Computed values

potassium yttrium beryllium fluoride (KYBeF6) (P21/m), absolute temperature 300 K | DFT (r2SCAN) | lattice contribution to the thermal conductivity with 100 nm grains 1.2 W m-1 K-1 | volumetric heat capacity at constant volume 2.56 MJ/(m³ K)